Calculations on I-Cu2WS4 (I-42m, No. 121) (for T = 300 K) with r²SCAN+rVV10 yield a median group velocity of heat-carrying phonons along the direction of highest thermal conductivity of 1.9 km/s and a median lifetime of the phonons responsible for heat conduction along the easiest heat-flow direction of 20 ps. With r²SCAN, we obtain for orthorhombic Y2ZnGe3 (Pnma, No. 62) a Drude plasma frequency of 1.62 eV, a root mean square (RMS) electron velocity on the Fermi surface of 3.47 ×10⁵ m/s, an interconnect figure of merit ρλ of 70.8 ×10⁻¹⁶ Ω m², an ωp,min of 1.49 eV, a maximum plasma frequency of 1.80 eV and a best-axis ρλ of 59.1 ×10⁻¹⁶ Ω m². Calculations on tetragonal K2CeTa5O15 (P4/mbm, No. 127) with HSE06 yield a calculated band-gap energy of 2.74 eV. Measurements on K2CeTa5O15 (phase not stated) find an optical gap of 2.3 eV. With r²SCAN+rVV10, we obtain for monoclinic Ca3La2UP6 (C2/m, No. 12) a volume per atom of 25.1 Å³/atom.